## BeCN2 [P21/c, monoclinic]
r2SCAN results
net magnetic moment per f.u.: 0.00 μB

## ThMn12-type YCo12
r2SCAN results
magnetic moment per formula unit: 20.87 μB

## CsMo3O9 [C2/m]
r²SCAN+U results
net moment per formula unit: 0.00 μB

## MnCo2 [Fd-3m, cubic]
PBE results
net magnetic moment: 6.8 μB/formula unit